Crystal	Symmetry	System	Functional	Remark	Result
Cl2 Hg2 O2 Sr1	#14	at T = 300 K	r²SCAN	-	κ_lat (a axis) 1.1 W/(m·K); b-axis lattice thermal conductivity 1.1 W/(m·K); lattice thermal conductivity along [001] 1.0 W/(m·K)
NaEuGeO4	Pnma	at 300 K	r²SCAN	-	κ_lat (a axis) 3.0 W/(m·K); b-axis lattice thermal conductivity 4.2 W/(m·K); lattice thermal conductivity along [001] 3.6 W/(m·K)
Zr2MoO6	P-1	at 600 K	r2SCAN+U	-	κ_lat (a axis) 11 W/(m·K); b-axis lattice thermal conductivity 6.5 W/(m·K); lattice thermal conductivity along [001] 8.1 W/(m·K)
Ba6Zn6ZrS14	I4/mcm	at 300 K	r2SCAN+rVV10	-	phonon thermal conductivity (κph) 1.2 W/(m·K); lattice thermal conductivity κ_pure of isotopically pure material 1.2 W/(m·K); polycrystalline lattice thermal conductivity (100 nm grain size) 0.94 W/(m·K); phononic thermal diffusivity 0.72 mm²/s; CV/V 1.59 MJ/(m³ K); mode-heat-capacity-weighted average anharmonic linewidth as a percentage of frequency 3.0
Ca1 Fe1 Ni2 O12 P3	#74	at T = 600 K	r2SCAN+U	-	κ_lat (a axis) 1.8 W/(m·K); b-axis lattice thermal conductivity 1.9 W/(m·K); lattice thermal conductivity along [001] 2.2 W/(m·K)
Mn1 O6 Sc2 V1	#1	at T = 600 K	r2SCAN+U	-	κ_lat (a axis) 4.1 W/(m·K); b-axis lattice thermal conductivity 3.9 W/(m·K); lattice thermal conductivity along [001] 3.8 W/(m·K)
CaAgAsO4	Cmcm	at 300 K	r²SCAN	-	phonon thermal conductivity (κph) 2.9 W/(m·K); lattice thermal conductivity κ_pure of isotopically pure material 2.9 W/(m·K); polycrystalline lattice thermal conductivity (100 nm grain size) 2.5 W/(m·K); phononic thermal diffusivity 1.3 mm²/s; CV/V 2.34 MJ/(m³ K); mode-heat-capacity-weighted average anharmonic linewidth as a percentage of frequency 4.1
Pt1 Sn1 Th1	#216	at T = 300 K	r²SCAN	-	phonon thermal conductivity (κph) 4.1 W/(m·K); lattice thermal conductivity κ_pure of isotopically pure material 4.2 W/(m·K); polycrystalline lattice thermal conductivity (100 nm grain size) 2.9 W/(m·K); phononic thermal diffusivity 2.6 mm²/s; CV/V 1.55 MJ/(m³ K); mode-heat-capacity-weighted average anharmonic linewidth as a percentage of frequency 1.3
Bi4 Pd4 Zr3	#121	at T = 300 K	r²SCAN	-	κ_lat (a axis) 6.3 W/(m·K); b-axis lattice thermal conductivity 6.3 W/(m·K); lattice thermal conductivity along [001] 6.2 W/(m·K)
BaPd(PO4)2	R-3	at 300 K	r²SCAN	-	phonon thermal conductivity (κph) 4.6 W/(m·K); lattice thermal conductivity κ_pure of isotopically pure material 4.7 W/(m·K); polycrystalline lattice thermal conductivity (100 nm grain size) 3.3 W/(m·K); phononic thermal diffusivity 2.1 mm²/s; CV/V 2.19 MJ/(m³ K); mode-heat-capacity-weighted average anharmonic linewidth as a percentage of frequency 1.9
Al2 Ba3 S6	#15	at T = 600 K	r2SCAN+rVV10	-	phonon thermal conductivity (κph) 0.63 W/(m·K); lattice thermal conductivity κ_pure of isotopically pure material 0.63 W/(m·K); polycrystalline lattice thermal conductivity (100 nm grain size) 0.56 W/(m·K); phononic thermal diffusivity 0.42 mm²/s; CV/V 1.51 MJ/(m³ K); mode-heat-capacity-weighted average anharmonic linewidth as a percentage of frequency 6.2
In2TiO5	Pnma	at 600 K	r²SCAN	-	κ_lat (a axis) 2.9 W/(m·K); b-axis lattice thermal conductivity 3.6 W/(m·K); lattice thermal conductivity along [001] 2.6 W/(m·K)
L12 FePd₃	-	at T = 600 K	r²SCAN	metallic, and in good metals electrons carry most of the heat; the lattice part leaves out scattering by electrons, so may be too high	phonon thermal conductivity (κph) 2.4 W/(m·K); lattice thermal conductivity κ_pure of isotopically pure material 2.4 W/(m·K); polycrystalline lattice thermal conductivity (100 nm grain size) 2.1 W/(m·K); phononic thermal diffusivity 0.83 mm²/s; CV/V 2.85 MJ/(m³ K); mode-heat-capacity-weighted average anharmonic linewidth as a percentage of frequency 6.2
Cs2 O3 Sn2	#62	at T = 300 K	r2SCAN+rVV10	-	phonon thermal conductivity (κph) 1.1 W/(m·K); lattice thermal conductivity κ_pure of isotopically pure material 1.1 W/(m·K); polycrystalline lattice thermal conductivity (100 nm grain size) 0.90 W/(m·K); phononic thermal diffusivity 0.80 mm²/s; CV/V 1.39 MJ/(m³ K); mode-heat-capacity-weighted average anharmonic linewidth as a percentage of frequency 4.0
Ag3NbSe4	P-43m	at 300 K	r2SCAN+rVV10	-	phonon thermal conductivity (κph) 1.8 W/(m·K); lattice thermal conductivity κ_pure of isotopically pure material 1.8 W/(m·K); polycrystalline lattice thermal conductivity (100 nm grain size) 1.1 W/(m·K); phononic thermal diffusivity 1.3 mm²/s; CV/V 1.37 MJ/(m³ K); mode-heat-capacity-weighted average anharmonic linewidth as a percentage of frequency 2.8
beta-Al₂TiO₅	-	at T = 600 K	r²SCAN	-	phonon thermal conductivity (κph) 6.3 W/(m·K); lattice thermal conductivity κ_pure of isotopically pure material 6.3 W/(m·K); polycrystalline lattice thermal conductivity (100 nm grain size) 4.5 W/(m·K); phononic thermal diffusivity 1.7 mm²/s; CV/V 3.64 MJ/(m³ K); mode-heat-capacity-weighted average anharmonic linewidth as a percentage of frequency 5.4
Ba5Sb2O2	P4/mmm	at 300 K	r2SCAN+rVV10	-	phonon thermal conductivity (κph) 1.1 W/(m·K); lattice thermal conductivity κ_pure of isotopically pure material 1.1 W/(m·K); polycrystalline lattice thermal conductivity (100 nm grain size) 0.93 W/(m·K); phononic thermal diffusivity 0.89 mm²/s; CV/V 1.20 MJ/(m³ K); mode-heat-capacity-weighted average anharmonic linewidth as a percentage of frequency 7.6
InSiO3	P-31m	at 300 K	r²SCAN	-	phonon thermal conductivity (κph) 26 W/(m·K); lattice thermal conductivity κ_pure of isotopically pure material 26 W/(m·K); polycrystalline lattice thermal conductivity (100 nm grain size) 8.7 W/(m·K); phononic thermal diffusivity 12 mm²/s; CV/V 2.06 MJ/(m³ K); mode-heat-capacity-weighted average anharmonic linewidth as a percentage of frequency 0.89
Al1 Br1 Po1	#14	at T = 300 K	r2SCAN+rVV10	-	phonon thermal conductivity (κph) 1.0 W/(m·K); lattice thermal conductivity κ_pure of isotopically pure material 1.0 W/(m·K); polycrystalline lattice thermal conductivity (100 nm grain size) 0.83 W/(m·K); phononic thermal diffusivity 0.90 mm²/s; CV/V 1.15 MJ/(m³ K); mode-heat-capacity-weighted average anharmonic linewidth as a percentage of frequency 1.9
Ca5 In2 P6	#55	at T = 300 K	r²SCAN	-	κ_lat (a axis) 2.3 W/(m·K); b-axis lattice thermal conductivity 2.1 W/(m·K); lattice thermal conductivity along [001] 4.2 W/(m·K)
Cl8 Mn3 Tl2	#12	at T = 300 K	r2SCAN+U+rVV10	-	phonon thermal conductivity (κph) 0.66 W/(m·K); lattice thermal conductivity κ_pure of isotopically pure material 0.66 W/(m·K); polycrystalline lattice thermal conductivity (100 nm grain size) 0.57 W/(m·K); phononic thermal diffusivity 0.46 mm²/s; CV/V 1.45 MJ/(m³ K); mode-heat-capacity-weighted average anharmonic linewidth as a percentage of frequency 7.1
Y2O(CN2)2	C2/c	at 300 K	r²SCAN	-	κ_lat (a axis) 4.1 W/(m·K); b-axis lattice thermal conductivity 4.3 W/(m·K); lattice thermal conductivity along [001] 5.3 W/(m·K)
Cl3 Ti1	#15	at T = 600 K	r2SCAN+U+rVV10	-	phonon thermal conductivity (κph) 1.4 W/(m·K); lattice thermal conductivity κ_pure of isotopically pure material 1.4 W/(m·K); polycrystalline lattice thermal conductivity (100 nm grain size) 1.3 W/(m·K); phononic thermal diffusivity 0.83 mm²/s; CV/V 1.67 MJ/(m³ K); mode-heat-capacity-weighted average anharmonic linewidth as a percentage of frequency 5.0
La(CN2)Cl	P21/m	at 300 K	r²SCAN	-	κ_lat (a axis) 4.0 W/(m·K); b-axis lattice thermal conductivity 4.2 W/(m·K); lattice thermal conductivity along [001] 2.8 W/(m·K)
VSe	P63/mmc	at 600 K	r²SCAN	-	κ_lat (a axis) 7.1 W/(m·K); b-axis lattice thermal conductivity 7.1 W/(m·K); lattice thermal conductivity along [001] 11 W/(m·K)
Cu1 O10 U3	#2	at T = 300 K	r²SCAN	-	phonon thermal conductivity (κph) 4.2 W/(m·K); lattice thermal conductivity κ_pure of isotopically pure material 4.2 W/(m·K); polycrystalline lattice thermal conductivity (100 nm grain size) 3.1 W/(m·K); phononic thermal diffusivity 1.9 mm²/s; CV/V 2.27 MJ/(m³ K); mode-heat-capacity-weighted average anharmonic linewidth as a percentage of frequency 2.5
LiCrBr4	P2/m	at 300 K	r2SCAN+U+rVV10	-	κ_lat (a axis) 0.76 W/(m·K); b-axis lattice thermal conductivity 5.4 W/(m·K); lattice thermal conductivity along [001] 2.1 W/(m·K)
Ga2 Mg1 S2 Se2	#166	at T = 300 K	r2SCAN+rVV10	-	phonon thermal conductivity (κph) 13 W/(m·K); lattice thermal conductivity κ_pure of isotopically pure material 14 W/(m·K); polycrystalline lattice thermal conductivity (100 nm grain size) 7.2 W/(m·K); phononic thermal diffusivity 7.9 mm²/s; CV/V 1.68 MJ/(m³ K); mode-heat-capacity-weighted average anharmonic linewidth as a percentage of frequency 1.2
columbite-type MgV₂O₆	-	at T = 600 K	r²SCAN	-	κ_lat (a axis) 2.7 W/(m·K); b-axis lattice thermal conductivity 2.3 W/(m·K); lattice thermal conductivity along [001] 4.2 W/(m·K)
Ba2 Mg1 Sb2	#72	at T = 600 K	r2SCAN+rVV10	-	κ_lat (a axis) 0.64 W/(m·K); b-axis lattice thermal conductivity 0.62 W/(m·K); lattice thermal conductivity along [001] 1.0 W/(m·K)
Ba3 O14 P2 Te1 Zn3	#150	at T = 300 K	r²SCAN	-	phonon thermal conductivity (κph) 1.6 W/(m·K); lattice thermal conductivity κ_pure of isotopically pure material 1.6 W/(m·K); polycrystalline lattice thermal conductivity (100 nm grain size) 1.2 W/(m·K); phononic thermal diffusivity 0.74 mm²/s; CV/V 2.12 MJ/(m³ K); mode-heat-capacity-weighted average anharmonic linewidth as a percentage of frequency 4.5
Ba1 H1 I1	#129	at T = 300 K	r2SCAN+rVV10	-	κ_lat (a axis) 2.5 W/(m·K); b-axis lattice thermal conductivity 2.5 W/(m·K); lattice thermal conductivity along [001] 1.5 W/(m·K)